Simulation summary

According to LDA (VWN), rhombohedral La4InGa2 (R-3m, rhombohedral) has an average DOS within approximately ±0.2 eV of the Fermi level of 1.099 states/eV per atom.
At the SOGGA level, the (110) surface plane of orthorhombic IrRh3 (Pmmm, orthorhombic) (slab thickness = 6.6 Å) shows an average DOS within approximately ±0.2 eV of the Fermi level of 1.537 states/eV per atom.
According to rev-vdW-DF2, Hf6TeSe3 (Amm2) has an average DOS within approximately ±0.2 eV of the Fermi level of 0.322 states/eV per atom.
According to TM, ScTaN2 (P63/mmc) has an average DOS within approximately ±0.2 eV of the Fermi level of 0.023 states/eV per atom.
At the BEEF-vdW level, tetragonal AgCuHgPbS4 (I-4, tetragonal) shows an average DOS within approximately ±0.2 eV of the Fermi level of 0.197 states/eV per atom.
At the LDA level, orthorhombic Hf2MoN (Immm, orthorhombic) shows an average DOS within approximately ±0.2 eV of the Fermi level of 0.660 states/eV per atom and an average electron speed at the Fermi level of 3.070 10⁵ m/s.
According to HSE06, trigonal TaSi2C3 (P3m1, trigonal) (+2% uniaxial deformation along [0001]) has an average DOS within approximately ±0.2 eV of the Fermi level of 0.278 states/eV per atom, an E_strained − E_unstrained of 6.053 meV atom⁻¹ and a tension-positive uniaxial stress of 8.220 GPa.
At the r²SCAN+rVV10 level, rhombohedral Pt2Cu2Ga (R-3m, rhombohedral) shows an average DOS within approximately ±0.2 eV of the Fermi level of 0.524 states/eV per atom.
At the rVV10 level, a nanosheet of monoclinic MoSn4S10 (C2/m, monoclinic) (2-layer stack) shows an average DOS within approximately ±0.2 eV of the Fermi level of 0.279 states/eV per atom, a DOS spin polarization near E_F of 5.94 % and a highest spin magnetic moment among all atomic sites of 0.457 μB.
At the r²SCAN+D4 level, tetragonal La2Ag (I4/mmm, tetragonal) (remark: doubtful) shows an average DOS within approximately ±0.2 eV of the Fermi level of 1.211 states/eV per atom.
At the rSCAN level, Rh3Sn (Pm-3m) shows an average DOS within approximately ±0.2 eV of the Fermi level of 0.936 states/eV per atom, an average electron speed at the Fermi level of 3.520 10⁵ m/s and a relative energy vs. the P63/mmc polymorph of 21.16 meV atom⁻¹.
According to HSE06, orthorhombic TaPt (Cmcm, orthorhombic) ((010) biaxial strain, ε = -3%) has an average DOS within approximately ±0.2 eV of the Fermi level of 0.632 states/eV per atom, an average electron speed at the Fermi level of 4.549 10⁵ m/s and an average in-plane stress (tensile positive) of -12.29 GPa.